Simulation summary

With r2SCAN, we obtain for La3CuSnS7 (P63) a unit cell volume (24 atoms) of 569.0 Å³.
Calculations on Cu3NbO4 (I-42m) with r2SCAN yield a unit cell volume (Z = 2) of 197.4 Å³ and a volume per atom of 12.34 Å³.
With PBE, we obtain for the iron cobalt telluride FeCo2Te4 (C2/m) a unit cell volume of 277.9 Å³ and a number of formula units Z of 2.
Calculations on the zinc tantalum oxide ZnTa2O6 (C2) with PBEsol yield a unit cell volume of 223.0 Å³ and a number of formula units Z of 2.
Calculations on EuHCl (P4/nmm) with r2SCAN yield a unit cell volume of 110.6 Å³, a number of atoms in the cell of 6 and a volume per atom of 18.43 Å³.
With PBEsol, we obtain for Y2ZnGa3Al4 (P-4m2) a unit cell volume of 185.8 Å³ and a number of formula units Z of 1.
With r2SCAN, we obtain for RhGeTe (P2_1) a unit cell volume of 241.7 Å³ and a number of atoms in the cell of 12.
With SevenNet-0 (machine-learned potential), we obtain for intermetallic Ta2Au9Ni (P4/mmm) a unit cell volume (12 atoms) of 208.7 Å³ and a volume per atom of 17.39 Å³.